Formula  Symmetry  Theory  Result
Mg3In2S6  P3m1  r2SCAN+rVV10  mean Bader charge (Mg) 1.68 e; mean Bader charge (In) 1.43 e; mean Bader charge (S) -1.31 e
Ba2GaBiSb  Pmmn  r2SCAN+rVV10  mean Bader charge (Ba) 1.29 e; mean Bader charge (Ga) -0.17 e; mean Bader charge (Bi) -1.00 e; mean Bader charge (Sb) -1.42 e
MnNi2P  Pnma  DFT-r2SCAN  mean Bader charge (Mn) 0.91 e; mean Bader charge (Ni) -0.10 e; mean Bader charge (P) -0.71 e
ordered Ba0.5Ca1.5Ge  Pmc2_1  DFT-r2SCAN  mean Bader charge (Ba) 1.11 e; mean Bader charge (Ca) 1.31 e; mean Bader charge (Ge) -2.52 e
Y6Bi2As3Te  C2/m  r2SCAN+rVV10  mean Bader charge (Y) 1.76 e; mean Bader charge (Bi) -1.67 e; mean Bader charge (As) -1.92 e; mean Bader charge (Te) -1.43 e
Hf3Ru2  P4/mmm  DFT-r2SCAN  mean Bader charge (Hf) 1.08 e; mean Bader charge (Ru) -1.62 e
MgV4Ir5  P4/mmm  DFT-r2SCAN  mean Bader charge (Mg) 1.59 e; mean Bader charge (V) 1.26 e; mean Bader charge (Ir) -1.33 e
Ca2(SO3)2·H2O  Pbcn  DFT-r2SCAN  mean Bader charge (Ca) 1.67 e; mean Bader charge (H) 0.60 e; mean Bader charge (S) 2.64 e; mean Bader charge (O) -1.41 e
Tb3MnB7  Cmcm  DFT-r2SCAN  mean Bader charge (Tb) 1.50 e; mean Bader charge (Mn) 0.65 e; mean Bader charge (B) -0.73 e
SrCa6Ag2  C2/m  DFT-r2SCAN  mean Bader charge (Sr) 0.87 e; mean Bader charge (Ca) 0.83 e
Rh3Sn2Sb2  P2_1/c  DFT-r2SCAN  mean Bader charge (Rh) -0.69 e; mean Bader charge (Sn) 0.64 e; mean Bader charge (Sb) 0.40 e
Mg3GaN  Pm-3m  DFT-r2SCAN  mean Bader charge (Mg) 1.62 e; mean Bader charge (Ga) -2.31 e; mean Bader charge (N) -2.57 e